downeyite (SeO2) by GGA-PBEsol => cell volume 354.5 Å³, number of atoms in the cell 24
LaRuAsO (P4/nmm) by r²SCAN => volume of the unit cell (Z = 2) 145.8 Å³, volume per atom 18.22 Å³
beta-PbF2 by HSE06+D3 => unit cell volume (12 atoms) 205.9 Å³
Ta2WRh (Fm-3m) by vdW-DF-cx => conventional cell volume (Z = 4) 259.5 Å³
Al7N2P3As2 (Cm) by GGA-PBEsol => volume of the conventional unit cell 488.8 Å³, number of atoms in the cell 28, volume per atom 17.46 Å³
Hf4MnCo3 (Im-3m) by r²SCAN+rVV10 => cell volume V (16 atoms) 248.8 Å³
Li2MgBr4 (I-42m) by r²SCAN => cell volume 401.4 Å³, number of formula units Z 2
MgCr5Te8 (F-43m) by GGA-PBEsol => volume of the unit cell 1470 Å³, number of atoms in the cell 56